PET-OMat-S (machine-learned potential) gives Fe₅NiAl₆ (space group Cmmm) a unit cell volume (Z = 2) of 284.3 Å³.

DFT (PBEsol) predicts that Zr₃O₂ (space group R-3c) has a unit-cell volume (hexagonal axes, Z = 6) of 420.0 Å³.